DFT results

Q: What does r²SCAN+rVV10 give for Ti2N(210) [P42/mnm] deposited on Ir3Si4(100) [Pnma]?
A: The work of separation is 4.03 J m-2, the shortest nearest-neighbor distance across the interface is 2.41 Å and the contact potential difference Φ(Ti2N) − Φ(Ir3Si4) is -0.50 eV.

Task: estimate the r2SCAN meta-GGA result for WMnPd14 (P4/mmm).
Answer: a-axis length 5.536 Å and c-axis length 7.768 Å

Task: estimate the HSE06 hybrid DFT result for valence-band holes in Tm2NiAs2 (P63/mmc).
Answer: S (300 K, doping 1e+18 cm⁻³) -12 uV/K, S (300 K, doping 1e+19 cm⁻³) -12 uV/K, S (300 K, doping 1e+20 cm⁻³) -10 uV/K and S (300 K, doping 1e+21 cm⁻³) 1 uV/K

Q: What does r2SCAN meta-GGA give for Y2PtZn16 (R3m)?
A: The Zn–Zn nearest-neighbor distance is 2.52 Å, the minimum platinum–zinc bond distance d_min is 2.63 Å, the minimum yttrium–platinum bond distance d_min is 3.04 Å and the minimum yttrium–zinc bond distance d_min is 3.07 Å.

Task: estimate the r2SCAN meta-GGA result for SrMnO2 (Pna21).
Answer: max. AM spin splitting 0.05 eV, average AM spin splitting 0.008 eV and energy by which the lowest altermagnetic ordering is favored over its best non-AM competitor 17.0 meV per magnetic atom

Task: estimate the r2SCAN meta-GGA result for AgTa(PO4)2 (C2/m).
Answer: high-frequency dielectric constant ε∞ 3.04, ε_ion 5.58, refr. index 1.74, refractive index anisotropy (Δn) 0.087, optical reflectivity at photon energies below Eg 0.073 and electronic part of the polarisability (αel) 17.6 Å³ per formula unit

Q: What does r²SCAN+rVV10 give for GaAlSe3 (Cc)?
A: The C46 is -9.3 GPa.

Task: estimate the r2SCAN meta-GGA result for EuZn (Pm-3m).
Answer: electron occupation of the 5d subshell per europium atom 2.1, occupied Eu 5d band centre relative to EF -1.81 eV, electron occupation of the 4f subshell per europium atom 6.8, occupied Eu 4f band centre relative to EF -0.47 eV, electron occupation of the 3d subshell per zinc atom 9.9 and occupied Zn 3d band centre relative to EF -7.19 eV